Calculated properties

formula	space group	functional	remark	result
Rb6CeCl8	Fm-3m	r2SCAN+U	-	conventional cell volume (60 atoms) 2358 Å³
Al3Si	Pm-3m	PBEsol+D3(BJ)	-	conventional cell volume 60.08 Å³; number of atoms in the cell 4
SnSi2	P2/m	GFN1-xTB (tight binding)	-	conventional cell volume (12 atoms) 300.3 Å³
TiNaO3	P4mm	r2SCAN meta-GGA	-	conventional cell volume 65.15 Å³; number of atoms in the cell 5
ε-Ag3Sn	Pmmn	MACE-MPA-0 (machine-learned potential)	-	conventional cell volume (Z = 2) 155.8 Å³; volume per atom 19.48 Å³
NbZrGeC	P-3m1	r2SCAN meta-GGA	-	conventional cell volume (8 atoms) 123.4 Å³
TbWC2	Pnma	r2SCAN meta-GGA	-	conventional cell volume (Z = 4) 209.6 Å³
CuNa6Cl8	I4/mmm	r2SCAN meta-GGA	-	conventional cell volume 685.5 Å³; number of atoms in the cell 30; volume per atom 22.85 Å³
Sr3GeO5	P-43m	SevenNet-l3i5 (machine-learned potential)	-	conventional cell volume (Z = 1) 153.3 Å³
BeZnSe2	Pmn2_1	r2SCAN meta-GGA	-	conventional cell volume 158.5 Å³; number of formula units Z 2
lanthanum lutetium oxide	Pnma	r2SCAN meta-GGA	-	conventional cell volume (Z = 4) 294.6 Å³
NbMo	Pm-3m	GGA-PBEsol	-	conventional cell volume 32.58 Å³; number of formula units Z 1
AuAgS	Cmcm	MS2	doubtful: it relaxed to a cell whose proportions differ from the given one's by over 8%	conventional cell volume (12 atoms) 245.7 Å³; volume per atom 20.48 Å³
PdAg3Ca3Sr	Pmm2	MACE-MPA-0 (machine-learned potential)	-	conventional cell volume (Z = 1) 207.7 Å³
SnCu4SiO8	P2/m	PET-OMat-S (machine-learned potential)	-	conventional cell volume 147.5 Å³; number of formula units Z 1
Na2Pt	Fm-3m	DFT-LDA	-	conventional cell volume 285.1 Å³; number of formula units Z 4; volume per atom 23.76 Å³
PdSnTe2	R-3m	BLYP	-	conventional cell volume (hexagonal axes) 342.4 Å³; number of formula units Z 3
AcRhSi3	Cmmm	r2SCAN meta-GGA	-	conventional cell volume 407.2 Å³; number of formula units Z 4
Ga4B2N4AsP	Cm	r2SCAN+rVV10	-	conventional cell volume 284.3 Å³; number of formula units Z 2
Y2La4Si3Se3	C2/m	GGA-PBEsol	-	conventional cell volume (24 atoms) 644.8 Å³
Ga3CoHf2	Cm	r2SCAN meta-GGA	-	conventional cell volume (12 atoms) 193.9 Å³
SnVS2Se2	P2/m	rev-vdW-DF2	-	conventional cell volume 129.9 Å³; number of atoms in the cell 6
IrSnNb6	Pm-3	SCAN	-	conventional cell volume 140.4 Å³; number of atoms in the cell 8
Sn2SiGeO8	Pmmm	MACE-MPA-0 (machine-learned potential)	-	conventional cell volume 129.6 Å³; number of formula units Z 1
NiRu8	I4/mmm	HSE06 hybrid DFT	-	conventional cell volume 233.6 Å³; number of formula units Z 2; volume per atom 12.98 Å³
MoZr2Mg	P4/mmm	PET-OMat-S (machine-learned potential)	-	conventional cell volume (Z = 1) 83.21 Å³
Co3MnO6	R3	GGA-PBE	-	conventional cell volume (hexagonal axes, Z = 3) 267.9 Å³
NiMg2S3O	Amm2	GGA-PBEsol	-	conventional cell volume (14 atoms) 221.2 Å³
InScSe2	R-3m	SOGGA	-	conventional cell volume (hexagonal axes) 285.8 Å³; number of formula units Z 3; volume per atom 23.82 Å³
Ta2ZrNbGe2	I4mm	HSE06 hybrid DFT	-	conventional cell volume 214.2 Å³; number of formula units Z 2
NbTiC	P3m1	r2SCAN meta-GGA	-	conventional cell volume 40.62 Å³; number of atoms in the cell 3
Zr6CSn	R-3	GGA-PBEsol	-	conventional cell volume (hexagonal axes, 24 atoms) 486.1 Å³